- MgPdAs (P4/nmm): r2SCAN average interband ε₂ between 800 and 2500 nm 19
- Mo6Cr7 (R-3m): r2SCAN average interband ε₂ between 800 and 2500 nm 64
- Ho6FeBi2 (P-62m): r2SCAN+rVV10 average interband ε₂ between 800 and 2500 nm 29
- Y2Rh3Si (R-3m, #166): r2SCAN average interband ε₂ between 800 and 2500 nm 35
- Yb3Ga8 (Immm): r2SCAN average interband ε₂ between 800 and 2500 nm 37
- ScTaAl2 (P4/mmm, #123): r2SCAN average interband ε₂ between 800 and 2500 nm 34
- Ag4Zn5 (I4/mmm, #139): r2SCAN average interband ε₂ between 800 and 2500 nm 14
- La2Ir4CuP3 (P-4m2, #115): r2SCAN average interband ε₂ between 800 and 2500 nm 20
- Ba2Mg3AlSn4 (P-4m2, #115): r2SCAN average interband ε₂ between 800 and 2500 nm 12
- Hf2Pt3Zn2 (C2/m, #12): r2SCAN average interband ε₂ between 800 and 2500 nm 37
- Au2SnP2 (Cmcm): r2SCAN average interband ε₂ between 800 and 2500 nm 30
- Ta6CrGa2 (P-62m, #189): r2SCAN average interband ε₂ between 800 and 2500 nm 35
- VMoC (P3m1, #156): r2SCAN average interband ε₂ between 800 and 2500 nm 32
- LaIrGeSi (Cmcm): r2SCAN average interband ε₂ between 800 and 2500 nm 25
- Mg2Pd3Ag (P4/mmm): r2SCAN average interband ε₂ between 800 and 2500 nm 19
- BaMgGaSn2 (I-4m2, #119): r2SCAN average interband ε₂ between 800 and 2500 nm 23